Simulation summary

compound, space group, system, method, remark, binding energy for single-Mg insertion [eV], voltage on addition of one Mg atom [V]
trizirconium tetranitride (Zr₃N₄), #62, Mgᵢ, r²SCAN, may include the filling of a band, -1.97, -0.98